Simulation summary

Task: estimate the r2SCAN with HSE06 band edges result for gadolinium monosilicide on top of silicon(110), with B segregation (remark: this method failed its lab check; 4f levels left out).
Answer: n-type barrier height 0.44 eV and p-type barrier height 0.67 eV

Q: What does LDA give for NiSi [P4/nmm] (on the lattice of PdSi)?
A: The lowest optical phonon frequency at Γ (imaginary shown as negative) is 119.2 cm-1.

Q: What does r2SCAN+rVV10 give for Te4Ti2Zr [C2/m]?
A: The logarithmic volume derivative of the magnetic moment is 2.56 and the incompressibility K is 53.9 GPa.

Q: What does r2SCAN give for LuOPZn [R-3m] (for T = 600 K)?
A: The size of cubic forces relative to harmonic forces in per cent for classical thermal motion is 25, the four-phonon scattering as a percentage of all scattering of heat-carrying phonons is 13 and the percentage contribution of tunneling to thermal conductivity is 9.

Task: estimate the r2SCAN result for Cr4Al8Si3 [P-1].
Answer: atomic volume 13.9 Å^3/atom

Task: estimate the r2SCAN+U result for cubic spinel cobalt ferrite.
Answer: highest zero-field quadrupole resonance frequency of the O nuclei 0.454 MHz

Q: What does r2SCAN give for Ge4Ni3Y2Zn [P-4m2]?
A: The shear modulus μ is 56.0 GPa, the E is 146 GPa, the Poisson ratio (ν) is 0.30, the density is 7.27 g/cm³, the incompressibility K is 122 GPa and the universal anisotropy is 0.30.

Task: estimate the r2SCAN+rVV10 result for SnTe3Y4 [I4/mmm].
Answer: orbital-resolved DOS at EF for Y 4d (eV⁻¹ per Y atom) 0.63, orbital-resolved DOS at EF for Sn 5s (eV⁻¹ per Sn atom) 0.004, orbital-resolved DOS at EF for Sn 5p (eV⁻¹ per Sn atom) 0.13, orbital-resolved DOS at EF for Te 5s (eV⁻¹ per Te atom) 0.005 and orbital-resolved DOS at EF for Te 5p (eV⁻¹ per Te atom) 0.065

Q: What does r2SCAN with HSE06 band edges give for the point defect Ag_Hg in AgCuHgSe4Si [I-4]?
A: The acceptor ionization energy (0/-) is 0.04 eV and the (0/-) charge transition level below the CBM is 0.81 eV.

Task: estimate the LDA result for PbSiSn2 [P3m1].
Answer: lowest optical phonon frequency at Γ (imaginary shown as negative) 25.77 cm-1

Q: What does PBEsol give for Ti2AgNiAl2 [P-6m2]?
A: The atomic volume is 14.9 Å^3/atom.

Q: What does r2SCAN+rVV10 give for C6H7BrClN [Pca21]?
A: The electron occupation of the 2p subshell per carbon atom is 2.8, the centre of gravity of the occupied C 2p states with respect to the top of the valence band is -4.45 eV, the electron occupation of the 1s subshell per hydrogen atom is 0.6, the centre of gravity of the occupied H 1s states with respect to the top of the valence band is -6.10 eV, the electron occupation of the 2p subshell per nitrogen atom is 3.9 and the centre of gravity of the occupied N 2p states with respect to the top of the valence band is -7.79 eV.

Q: What does rMS-RPBEl give for ordered Mg0.25Cd0.25Zn0.5S [I-42m] (+1.5% [110] uniaxial strain, lateral dimensions fixed)?
A: The energy difference ΔE with respect to the unstrained lattice is 1.736 meV atom⁻¹ and the longitudinal stress in uniaxial tension (+) or compression (−) is 1.683 GPa.

Q: What does PBEsol give for Al2LaY [P4/mmm]?
A: The lowest optical phonon frequency at Γ (imaginary shown as negative) is 97.25 cm-1.

Task: estimate the AM05 result for BaSbSi [P-6m2].
Answer: density of states N(E) averaged over approximately EF ± 0.2 eV 0.582 states/eV per atom and avg. Fermi velocity vF 6.082 10⁵ m/s

Q: What does HSE06 give for the point defect I_Te in barium ditelluride [I4/mcm]?
A: The (+/0) charge transition level above the VBM is 0.29 eV, the donor ionization energy (+/0) is 0.83 eV, the acceptor ionization energy (0/-) is 0.60 eV and the (0/-) charge transition level below the CBM is 0.52 eV.